{"compound": "Al₄ScY₃", "space_group": "P4/mmm, tetragonal", "method": "DFT (r2SCAN)", "mean Bader charge (Y) [e]": 1.33, "mean Bader charge (Sc) [e]": 1.30, "mean Bader charge (Al) [e]": -1.32}
{"compound": "antimony-sulfur glass (51 at.% Sb and 49 at.% S)", "method": "r²SCAN+rVV10", "remark": "a learned potential made the glass", "density [g/cm³]": 4.539, "Young's modulus [GPa]": 21.954, "mean coordination": 2.583, "mean bond length [Å]": 2.591, "formation energy [eV/atom]": -0.132}
{"compound": "CsCrP2S7", "space_group": "C2", "method": "DFT (r2SCAN)", "energy above hull [meV/atom]": 0.0, "cohesive energy [eV/atom]": 3.62, "density [g/cm³]": 2.72}
{"compound": "crystalline Mo₃Nb electrode on ZrO₂, interfacial oxygen 7 nm⁻²", "method": "r²SCAN with HSE06 band edges", "remark": "a learned potential made the glass; doubtful", "hole barrier [eV]": 3.676}
{"compound": "Y₂Te₂Se", "space_group": "Ibam, orthorhombic", "method": "r²SCAN+rVV10 shifted to the HSE06 gap", "refractive index at long wavelengths": 2.88, "electronic permittivity": 8.30, "refractive index at 589 nm": 3.33, "birefringence at long wavelengths": 0.118, "birefringence at 589 nm": 0.238, "onset of direct absorption at 1 per μm [eV]": 1.49}
{"compound": "delafossite AgScO2", "space_group": "R-3m", "method": "r²SCAN shifted to the HSE06 gap", "refractive index at long wavelengths": 2.22, "electronic permittivity": 4.94, "refractive index at 589 nm": 2.31, "birefringence at long wavelengths": 0.096, "birefringence at 589 nm": 0.125, "Abbe number": 18}
{"compound": "UPu2F8", "space_group": "C2/m", "method": "r²SCAN+U", "sizes of spin moments (with spin-orbit coupling, U) [μB]": 2.38, "sizes of spin moments (with spin-orbit coupling, Pu) [μB]": 4.62, "net spin moment (with spin-orbit coupling) [μB per formula unit]": 13.64}
{"compound": "Ba2Ir3O10", "space_group": "C2/m", "method": "DFT (r2SCAN)", "electrons per atom (filled shells, Ba 5p)": 5.9, "band centre from the Fermi level (filled shells, Ba 5p) [eV]": -11.40, "electrons per atom (filled shells, Ir 5d)": 6.3, "band centre from the Fermi level (filled shells, Ir 5d) [eV]": -4.71, "electrons per atom (filled shells, O 2p)": 4.9, "band centre from the Fermi level (filled shells, O 2p) [eV]": -3.90}
{"compound": "MnSO₄Cl", "space_group": "C2/c, monoclinic", "method": "r²SCAN+U", "calculated band gap [eV]": 1.29}
{"compound": "AsNbO₄", "space_group": "Pc, monoclinic", "system": "P_O (site 3 of 4), 1 of 16 replaced", "method": "DFT (PBEsol)", "net spin moment of the cell [μB]": 1, "largest spin moment on one atom [μB]": 0.442}
{"compound": "IZO glass (Zn:In = 68:32)", "method": "r²SCAN+rVV10", "remark": "a learned potential made the glass; this method failed its lab check; its conductivities tend to be low", "Allen-Feldman thermal conductivity (100 K) [W/(m K)]": 0.471, "Allen-Feldman thermal conductivity (150 K) [W/(m K)]": 0.604, "Allen-Feldman thermal conductivity (200 K) [W/(m K)]": 0.692, "Allen-Feldman thermal conductivity (250 K) [W/(m K)]": 0.751, "Allen-Feldman thermal conductivity (400 K) [W/(m K)]": 0.839, "Allen-Feldman thermal conductivity (500 K) [W/(m K)]": 0.864}
{"compound": "PNF2", "space_group": "Cmc21", "system": "F vacancy", "method": "hybrid DFT (HSE06)", "remark": "further charges may be stable", "transition level above valence band (+1/0) [eV]": 2.10, "transition level below conduction band (+1/0) [eV]": 5.56, "transition level above valence band (0/-1) [eV]": 3.98, "transition level below conduction band (0/-1) [eV]": 3.68}